Boltzmann equation in r2SCAN+U gives inverse spinel FeGa$_{2}$O$_{4}$ (No. 74) (remark: without scattering by spins) a r2SCAN+U Boltzmann-transport phonon thermal conductivity anisotropy factor (highest/lowest direction) at room temperature of 1.05, a κ$_{lat}$ along the lowest-conductivity axis (T = 300 K, BTE, r²SCAN+U) of 21.07 W/mK, an orientation-averaged phonon thermal conductivity at room temperature from r²SCAN+U Boltzmann transport calculations of 21.49 W/mK and a κ$_{l}$,avg at room temperature and grain size d = 50 nm from r²SCAN+U of 8.1 W/mK.